First-principles data

At the PET-OMAD-S (machine-learned potential) level, anatase HfO2 [I41/amd] shows a unit cell volume (12 atoms) of 165.5 Å³.

At the r2SCAN+rVV10 level, rhombohedral ordered Cs₁.₅Na₀.₅Pb₄O₉ [R3̄m] shows a unit cell volume (hexagonal axes) of 1856 Å³ and a number of atoms in the cell of 90.

According to DFT (r2SCAN), chalcopyrite copper aluminium disulphide [I4̄2d] has a unit cell volume of 293.8 Å³, a number of atoms in the cell of 16 and a volume per atom of 18.36 Å³.

According to DFT-PBEsol, orthorhombic ZnNi₂O₄ [Cmcm] (remark: not the ground state; doubtful) has a unit cell volume of 245.8 Å³, a number of atoms in the cell of 28 and a volume per atom of 8.780 Å³.

According to DFT (r2SCAN), monoclinic La₂AuGa₂ [C2/m] has a unit cell volume (20 atoms) of 509.0 Å³.

At the DFT-PBEsol level, orthorhombic Pd₂SnSi [Pmn2₁] shows a unit cell volume of 133.8 Å³ and a number of formula units Z of 2.

According to RPBE+U, cubic Ca₃VO₄ [Pm3̄m] has a unit cell volume of 109.8 Å³, a number of atoms in the cell of 8 and a volume per atom of 13.73 Å³.

According to DFT (r2SCAN), CdI2-type zirconium(IV) telluride has a unit cell volume (3 atoms) of 97.62 Å³.

According to DFT (r2SCAN), SnNb2O6 [C2/c] has a unit cell volume (36 atoms) of 469.1 Å³ and a volume per atom of 13.03 Å³.

According to hybrid DFT (HSE06), Ba2InSn3 [Cm] (remark: doubtful: it relaxed to a cell whose proportions differ from the given one's by over 8%) has a unit cell volume of 410.1 Å³ and a number of formula units Z of 2.

At the PET-OMat-S (machine-learned potential) level, HfNiGe [F-43m] shows a unit cell volume (12 atoms) of 199.9 Å³.

At the DFT-PBEsol level, tetragonal GdBi₂O₄I [P4/mmm] shows a unit cell volume (8 atoms) of 145.9 Å³.

According to r2SCAN+U+rVV10, triclinic YCoTiI₇ [P1̄] has a unit cell volume of 790.8 Å³ and a number of atoms in the cell of 20.

At the PET-OMat-S (machine-learned potential) level, rhombohedral Co₅In₂Ni [R3m] shows a unit cell volume (hexagonal axes, 24 atoms) of 330.5 Å³.

At the DFT (r2SCAN) level, trigonal Co₂Cu [P3̄m1] shows a unit cell volume (Z = 1) of 32.94 Å³.

At the r2SCAN+U level, monoclinic CuCo₂FeO₅ [C2/m] shows a unit cell volume (144 atoms) of 1472 Å³.

According to r2SCAN+U, monoclinic Ba₂LaWO₆ [P2₁/c] has a unit cell volume of 321.2 Å³ and a number of formula units Z of 2.

According to r2SCAN+D4, cubic Ag₃ZnIn₈ [Pm3̄m] has a unit cell volume (Z = 1) of 280.5 Å³.

According to r2SCAN+U+rVV10, monoclinic CaCo₄(TeO₃)₄Br₂ [C2/c] has a unit cell volume of 1498 Å³, a number of formula units Z of 4 and a volume per atom of 16.28 Å³.

According to PBE+U, tetragonal NdTlV₂O₈ [P4/nnc] has a unit cell volume of 305.3 Å³ and a number of atoms in the cell of 24.

At the hybrid DFT (HSE06) level, monoclinic Ni₄Co₃In₃ [P2/m] shows a unit cell volume (10 atoms) of 156.8 Å³.

At the DFT-PBEsol level, orthorhombic Zr₂N₂O [Pnma] shows a unit cell volume of 221.4 Å³ and a number of atoms in the cell of 20.

At the DFT-PBEsol level, tetragonal CSi₅ [I4̄m2] shows a unit cell volume (Z = 2) of 196.3 Å³.

At the DFT-PBEsol level, trigonal PbZn₃SSe₃ [P3m1] shows a unit cell volume (Z = 1) of 196.4 Å³ and a volume per atom of 24.54 Å³.

According to DFT (r2SCAN), orthorhombic MgSi₂B₁₂ [Cmc2₁] has a unit cell volume (60 atoms) of 564.6 Å³.

According to DFT (LDA), Pd2HfIn [Fm-3m] has a unit cell volume of 267.7 Å³, a number of formula units Z of 4 and a volume per atom of 16.73 Å³.

At the r2SCAN+rVV10+SOC level, Ta3S2 [I4/mmm] shows a unit cell volume of 173.6 Å³, a number of atoms in the cell of 10 and a volume per atom of 17.36 Å³.

At the DFT (r2SCAN) level, cubic PtGa [P2₁3] shows a unit cell volume (Z = 4) of 119.0 Å³.

At the DFT-PBE level, rhombohedral PbCd₃Te₄ [R3m] shows a unit cell volume (hexagonal axes) of 938.1 Å³ and a number of formula units Z of 3.

According to DFT-PBEsol, orthorhombic CaAg₃Ga₂ [Cmmm] has a unit cell volume of 227.8 Å³ and a number of formula units Z of 2.

According to DFT (r2SCAN), ZnSnO3 [R-3c] has a unit cell volume (hexagonal axes, 30 atoms) of 344.0 Å³ and a volume per atom of 11.47 Å³.

According to hybrid DFT (HSE06), Y3AlO6 [Cmc21] has a unit cell volume (40 atoms) of 519.2 Å³.